[r²SCAN] Hf2IrSi2 (Immm): reflectivity (450 nm) = 45 %, reflectivity (550 nm) = 46 %, reflectivity (633 nm) = 51 %, reflectivity (650 nm) = 52 %
[r²SCAN] V₂ZnC (P6₃/mmc, hexagonal): reflectivity (450 nm) = 49 %, reflectivity (550 nm) = 55 %, reflectivity (633 nm) = 51 %, reflectivity (650 nm) = 53 %
[r²SCAN] Ca4PtAg2 (R-3m): reflectivity (450 nm) = 44 %, reflectivity (550 nm) = 56 %, reflectivity (633 nm) = 62 %, reflectivity (650 nm) = 64 %
[r²SCAN] ScPd₅Al₄ (P4/mmm, tetragonal): reflectivity (450 nm) = 30 %, reflectivity (550 nm) = 50 %, reflectivity (633 nm) = 67 %, reflectivity (650 nm) = 70 %
[r²SCAN] AgAu14Al (P4/mmm): reflectivity (450 nm) = 43 %, reflectivity (550 nm) = 66 %, reflectivity (633 nm) = 87 %, reflectivity (650 nm) = 88 %
[r²SCAN] LaPd₃B (P4mm, tetragonal): reflectivity (450 nm) = 49 %, reflectivity (550 nm) = 49 %, reflectivity (633 nm) = 56 %, reflectivity (650 nm) = 56 %
[r²SCAN] Cu₁₅Au₄Ge (P4/mmm, tetragonal): reflectivity (450 nm) = 56 %, reflectivity (550 nm) = 64 %, reflectivity (633 nm) = 72 %, reflectivity (650 nm) = 74 %
[r²SCAN] Pd₄CuSb₂ (P4/mmm, tetragonal): reflectivity (450 nm) = 29 %, reflectivity (550 nm) = 42 %, reflectivity (633 nm) = 57 %, reflectivity (650 nm) = 59 %